{"formula": "Rb2AuBi", "sg": "Cmcm", "xc": "r2SCAN", "unit cell volume (16 atoms) [Å³]": 636.6}
{"formula": "K10Pd5Cl24", "sg": "P4/mmm", "xc": "HSEsol", "volume of the conventional unit cell [Å³]": 1082, "number of atoms in the cell": 39}
{"formula": "NiAu2Zn2", "sg": "C2/m", "xc": "PBEsol", "volume of the conventional unit cell [Å³]": 143.0, "number of atoms in the cell": 10}
{"formula": "Be2HgZnSe4", "sg": "Cm", "xc": "r2SCAN", "unit cell volume [Å³]": 342.5, "number of atoms in the cell": 16}
{"formula": "BiTeCl", "sg": "P63mc", "xc": "PBE+D3", "cell volume [Å³]": 201.1, "number of formula units Z": 2}
{"formula": "SmNi2Ge2", "sg": "I4/mmm", "xc": "r2SCAN", "unit cell volume [Å³]": 163.4, "number of atoms in the cell": 10}
{"formula": "KMgZnBO3Cl2", "sg": "R3", "xc": "r2SCAN", "unit-cell volume (hexagonal axes, Z = 3) [Å³]": 567.9, "volume per atom [Å³]": 21.03}
{"formula": "half-Heusler YNiSb", "xc": "r2SCAN+rVV10", "volume of the unit cell [Å³]": 250.8, "number of atoms in the cell": 12}
{"formula": "Cs2HfCl4Br2", "sg": "C2/m", "xc": "HSE06", "cell volume [Å³]": 632.4, "number of atoms in the cell": 18}
{"formula": "L12 PdAu3", "sg": "Pm-3m", "xc": "r2SCAN", "unit-cell volume [Å³]": 67.31, "number of formula units Z": 1}
{"formula": "Al4Se4BrClI2", "sg": "P1", "xc": "rVV10", "unit cell volume (12 atoms) [Å³]": 362.3}
{"formula": "C4Br4S3", "sg": "P-1", "xc": "PET-MAD-S 1.6+D3(BJ) (machine-learned potential)", "unit-cell volume [Å³]": 501.7, "number of formula units Z": 2}
{"formula": "MoWO5", "sg": "I4mm", "xc": "PET-OMat-S (machine-learned potential)", "cell volume V (14 atoms) [Å³]": 261.4, "volume per atom [Å³]": 18.67}
{"formula": "CaAu2Ag2", "sg": "I4/mmm", "xc": "optB88-vdW", "cell volume V [Å³]": 220.2, "number of atoms in the cell": 10}
{"formula": "NbIr3", "sg": "Pm-3m", "xc": "PET-OMAD-S (machine-learned potential)", "cell volume V [Å³]": 58.57, "number of formula units Z": 1}
{"formula": "KBa3Ge2Ta2O12", "sg": "Pn-3m", "xc": "r2SCAN", "unit cell volume [Å³]": 520.4, "number of atoms in the cell": 40}
{"formula": "HfZrNb2", "sg": "Cmm2", "xc": "vdW-DF2", "cell volume [Å³]": 172.1, "number of formula units Z": 2, "volume per atom [Å³]": 21.51}
{"formula": "Pb4GeSn3", "sg": "P2", "xc": "PBEsol", "conventional cell volume [Å³]": 288.2, "number of formula units Z": 1, "volume per atom [Å³]": 36.02}
{"formula": "ZnGeAsP", "sg": "Cc", "xc": "HSE06", "cell volume V [Å³]": 342.2, "number of atoms in the cell": 16}
{"formula": "Ba2SrIn2O6", "sg": "I4/mmm", "xc": "r2SCAN", "cell volume V [Å³]": 365.0, "number of formula units Z": 2}
{"formula": "GaAl3SbAs3", "sg": "P3m1", "xc": "HSE06", "cell volume V [Å³]": 195.3, "number of atoms in the cell": 8, "volume per atom [Å³]": 24.42}
{"formula": "AgAl4Si", "sg": "I41/amd", "xc": "SevenNet-0 (machine-learned potential)", "unit cell volume [Å³]": 441.3, "number of formula units Z": 4}
{"formula": "Ni2CrTaO6", "sg": "R3", "xc": "PET-OMat-S (machine-learned potential)", "volume of the conventional unit cell (hexagonal axes, Z = 3) [Å³]": 319.9}
{"formula": "Ce2ZnSb4", "sg": "P-4m2", "xc": "r2SCAN", "unit cell volume [Å³]": 195.9, "number of formula units Z": 1, "volume per atom [Å³]": 27.99}